VPt deposited on ZnO(000-1) by r2SCAN with HSE06 band edges (remark: this method failed its lab check) -> n-type Schottky barrier height 0.56 eV, p-type Schottky barrier height 1.94 eV
orthorhombic Ga(111) deposited on cubic BeS(110) by r2SCAN+rVV10 with HSE06 band edges (remark: this method failed a lab check: a barrier's change between two metals on one substrate) -> n-type Schottky barrier height 1.44 eV, p-type Schottky barrier height 2.64 eV
Ir(111) on YF3(010) (β-YF3 structure) by r2SCAN+rVV10 with HSE06 band edges -> n-type Schottky barrier height 4.83 eV
Pd2Si deposited on Cd2SeTe(110) by r2SCAN with HSE06 band edges (remark: this method failed a lab check: a barrier's change between two contacts on one III–V crystal; this method failed a lab check: a barrier's change between two nitrides or other such compounds on Si or Ge) -> n-type Schottky barrier height 0.06 eV, p-type Schottky barrier height 1.04 eV
tetragonal CoPt(101) deposited on trigonal Rb2PtC2(11-20), lattice match 2 by r2SCAN+rVV10 with HSE06 band edges (remark: this method failed a lab check: a barrier's change between two metals on one substrate) -> n-type Schottky barrier height 0.827 eV, p-type Schottky barrier height 0.661 eV
Ti0.8Nb0.2O2.1–GaN interface by r2SCAN with hybrid band edges (remark: a learned potential made the glass; this method failed a lab check: barrier for electrons) -> conduction band discontinuity (insulator relative to the semiconductor) 0.697 eV
Be0.7Y0.3O1.15–GaN interface by r2SCAN with hybrid band edges (remark: a learned potential made the glass; this method failed a lab check: barrier for electrons) -> conduction band discontinuity (insulator relative to the semiconductor) 2.228 eV
Co(0001)–monolayer ZrS2 interface by r2SCAN+rVV10 with HSE06 band edges (remark: this method failed a lab check: a barrier's change between two contacts, against spectra) -> n-type Schottky barrier height 0.400 eV, p-type Schottky barrier height 1.59 eV